DFT results

| Compound | Space group | System | Theory | Mean isomer shift against InSb [mm/s] |
|---|---|---|---|---|
| monoclinic FeIrSb6 | C2/m | antimony-121 Mössbauer spectra | r²SCAN+rVV10 | -0.31 |